| Compound | Symmetry | Theory | Distance to the convex hull [meV per atom] | E_coh per atom [eV atom⁻¹] | N(E_F) [per eV per atom] | γ_band [mJ/(mol K²)] | Crystallographic density D_x [g/cc] |
|---|---|---|---|---|---|---|---|
| YFe4B2 | Cmmm | DFT-r2SCAN | 111 | 5.19 | 0.34 | 5.60 | 6.73 |